First-principles data

Zn3Cu2O5 [I-4m2], temperature: 300 | Boltzmann equation in the hybrid HSE06 (remark: without scattering by spins) | mean phonon thermal conductivity at 300 K from Boltzmann transport with the HSE06 hybrid functional: 27.06 W/(m K) | lattice contribution to the thermal conductivity at 300 K, minimized over direction (Boltzmann equation, HSE06 hybrid functional): 12.72 W/(m K) | HSE06 Boltzmann-transport lattice thermal conductivity anisotropy (highest/lowest direction) at 300 K: 2.69
Gd2SbO2 [Cmce], temperature: 300 | Boltzmann equation in the hybrid HSE06 (remark: without scattering by spins) | mean phonon thermal conductivity at 300 K from Boltzmann transport with the HSE06 hybrid functional: 4.07 W/(m K) | smallest principal value of the lattice thermal conductivity tensor at 300 K (HSE06): 2.02 W/(m K) | maximum-to-minimum directional phonon thermal conductivity ratio at 300 K from HSE06: 2.6
α-TiY2O5, temperature: 300, grain: 1 | Boltzmann equation in the hybrid HSE06 | mean phonon thermal conductivity at 300 K from Boltzmann transport with the HSE06 hybrid functional: 7.28 W/(m K) | lattice contribution to the thermal conductivity at 300 K, minimized over direction (Boltzmann equation, HSE06 hybrid functional): 5.78 W/(m K) | HSE06 Boltzmann-transport lattice thermal conductivity anisotropy (highest/lowest direction) at 300 K: 1.69 | average fractional linewidth Γ/ω at T = 300 K from the HSE06 phonon BTE: 2.11 % | relative coherence contribution to the lattice thermal conductivity at 300 K (BTE, HSE06): 8.21 % | average lattice thermal conductivity at 300 K for a grain size of 1 nm (BTE, HSE06): 1.22 W/(m K)
pyrochlore Hf2La2O7, temperature: 300 | Boltzmann equation in the hybrid HSE06 | mean phonon thermal conductivity at 300 K from Boltzmann transport with the HSE06 hybrid functional: 2.50 W/(m K) | lattice contribution to the thermal conductivity at 300 K, minimized over direction (Boltzmann equation, HSE06 hybrid functional): 2.50 W/(m K) | HSE06 Boltzmann-transport lattice thermal conductivity anisotropy (highest/lowest direction) at 300 K: 1.00 | average fractional linewidth Γ/ω at T = 300 K from the HSE06 phonon BTE: 5.14 % | relative coherence contribution to the lattice thermal conductivity at 300 K (BTE, HSE06): 23.69 %
delafossite CuAlO2 [R-3m], temperature: 300 | Boltzmann equation in the hybrid HSE06 | mean phonon thermal conductivity at 300 K from Boltzmann transport with the HSE06 hybrid functional: 61.13 W/(m K) | smallest principal value of the lattice thermal conductivity tensor at 300 K (HSE06): 53.02 W/(m K) | maximum-to-minimum directional phonon thermal conductivity ratio at 300 K from HSE06: 1.5 | mode-averaged phonon linewidth normalized by frequency at 300 K with the HSE06 hybrid functional: 0.8 % | relative coherence contribution to the lattice thermal conductivity at 300 K (BTE, HSE06): 0.24 %; vs lab value: thermal conductivity 3.5 W/(m K) (delafossite, 298 K, bulk material)